Q: What does r2SCAN give for CuZn8 (I4/mmm)?
A: The unscreened Drude plasma energy is 9.87 eV, the lowest bare plasma energy over all polarisations is 9.71 eV, the lowest volume plasmon energy Ep is 12.06 eV, the plasmonic FOM (−Re ε/Im ε) at 633 nm is 3.1, the solar energy absorption of an opaque layer is 11 % and the visible light transmission (VLT) through a 10 nm film is 20 %.

Q: What does r2SCAN give for GaRu₅Mg₂P₂ (P4/mbm, no. 127)?
A: The unscreened Drude plasma energy is 3.88 eV, the lowest bare plasma energy over all polarisations is 3.15 eV, the lowest volume plasmon energy Ep is 21.08 eV, the solar energy absorption of an opaque layer is 49 %, the visible light transmission (VLT) through a 10 nm film is 30 % and the spectral width of the indefinite-permittivity range is 0.00 eV.